DFT results

Q: What does r2SCAN meta-GGA give for TaMo<sub>2</sub>Te<sub>4</sub> in P-1?
A: The magnetic moment per formula unit is 0.00 μB.

Q: What does r2SCAN+U give for YNiMn2O6 in Immm?
A: The magnetic moment per formula unit is 6.0 μB.